Task: estimate the DFT-r2SCAN result for monoclinic Sr$_2$SiO$_4$ (at 300 K).
Answer: a-axis lattice thermal conductivity 1.6 W m-1 K-1, lattice thermal conductivity κ$_l$ in the b direction 2.3 W m-1 K-1 and κ$_L$,c 1.6 W m-1 K-1